First-principles data

| Compound | Symmetry | Theory | Conventional cell volume (Z = 2) [Å³] | Volume per atom [Å³] |
|---|---|---|---|---|
| Mg6As2BiSb | C2 | SevenNet-l3i5 (machine-learned potential) | 548.2 | 27.41 |